Simulation summary

r2SCAN+U predicts that CoInGaO4 (Imma) has a magnetization M of 0.00 Bohr magnetons per atom.
r2SCAN+U predicts that Na2LiCeI6 (R3) has a magnetization M of 0.10 Bohr magnetons per atom.
DFT (r2SCAN) gives Fe2Ni3Pt3 (Pmmm) a magnetization M of 1.30 Bohr magnetons per atom.
r2SCAN+U+rVV10 predicts that CsNiI3 (P63/mmc) has a magnetization M of 0.00 Bohr magnetons per atom.
r2SCAN+U predicts that Np2O(PO4)2 (Cmce) has a magnetization M of 0.00 Bohr magnetons per atom.
DFT (r2SCAN) predicts that Fe3Ni (P2/m) has a magnetization M of 2.27 Bohr magnetons per atom.
DFT (r2SCAN) gives SmCuW2O8 (P-1) (remark: 4f moments left out) a magnetization M of 0.00 Bohr magnetons per atom.
DFT (r2SCAN) gives SrLaInO4 (Pca21) a magnetization M of 0.00 Bohr magnetons per atom.
r2SCAN+U gives Cs2KNp2O7 (P-1) a magnetization M of 0.00 Bohr magnetons per atom.
DFT (r2SCAN) predicts that TiTa3Mn8 (P3m1) has a magnetization M of 0.00 Bohr magnetons per atom.
DFT (r2SCAN) gives Rb2Pu2F7 (Cmmm) a magnetization M of 1.00 Bohr magnetons per atom.
DFT (r2SCAN) gives La2CoAg (P21/m) a magnetization M of 0.00 Bohr magnetons per atom.
DFT (r2SCAN) predicts that Ag2HgAuF8 (P-1) has a magnetization M of 0.08 Bohr magnetons per atom.
DFT (r2SCAN) predicts that Mn2Si (Pnma) has a magnetization M of 1.82 Bohr magnetons per atom.
DFT (r2SCAN) gives Ca11Fe2N10 (Cm) (remark: the magnetic order is undecided) a magnetization M of 0.00 Bohr magnetons per atom.
DFT (r2SCAN) gives Cu12SnVAs2S16 (I-42m) a magnetization M of 0.00 Bohr magnetons per atom.
r2SCAN+rVV10 gives K2NpBr2Cl4 (C2/m) a magnetization M of 0.33 Bohr magnetons per atom.
SCAN gives NbIrCoAl (P42/mmc) a magnetization M of 0.49 Bohr magnetons per atom.
DFT (r2SCAN) gives SrNdGaO4 (Aem2) (remark: 4f moments left out) a magnetization M of 0.00 Bohr magnetons per atom.
optPBE-vdW predicts that CuAgIrBr6 (R3) ((0001)-plane biaxial strain: -1.2%) (remark: doubtful: the smearing may have much effect on the result) has a magnetization M of 0.10 Bohr magnetons per atom.
DFT (r2SCAN) gives Sr2Pd3 (P63/mmc) a magnetization M of 0.00 Bohr magnetons per atom.
r2SCAN+rVV10 gives Cu2AgP2 (P21/c) a magnetization M of 0.00 Bohr magnetons per atom.
r2SCAN+U predicts that Cu2CoSiO5 (C2/m) has a magnetization M of 0.00 Bohr magnetons per atom.
r2SCAN+U gives Na2YMoF8 (P2/m) a magnetization M of 0.00 Bohr magnetons per atom.
DFT (r2SCAN) gives ScCoNiAl (F-43m) a magnetization M of 0.00 Bohr magnetons per atom.
DFT (r2SCAN) gives OsSi2P4 (Cc) a magnetization M of 0.00 Bohr magnetons per atom.
DFT (r2SCAN) predicts that Mn5Fe3Si16 (Cm) has a magnetization M of 0.00 Bohr magnetons per atom.
hybrid DFT (HSE06) gives CaPb2SnTe4 (R-3m) a magnetization M of 0.00 Bohr magnetons per atom.
DFT (r2SCAN) predicts that TiCoCu (Cmcm) has a magnetization M of 0.00 Bohr magnetons per atom.
DFT (r2SCAN) gives D019 Fe3Ga (P63/mmc) (-2% biaxial strain in the (0001) plane) a magnetization M of 1.78 Bohr magnetons per atom.
DFT (r2SCAN) gives Y3InO6 (Ia-3) a magnetization M of 0.00 Bohr magnetons per atom.
r2SCANh gives T′-Nd2CuO4 (I4/mmm) (remark: in its own antiferromagnetic order; 4f moments left out) a magnetization M of 0.00 Bohr magnetons per atom.